First-principles data

Calculations on the (011) surface of C16H12NiO12 (space group P-1) (ending in O over H and CH, from the bulk band edges) with r2SCAN+rVV10 yield a CBM depth below vacuum of 4.76 eV. With r²SCAN, we obtain for the (100) MoCs$_2$OCl$_5$ surface (space group I4mm) (t$_{film}$ = 14.3 Å) a CBM depth below vacuum of 4.53 eV.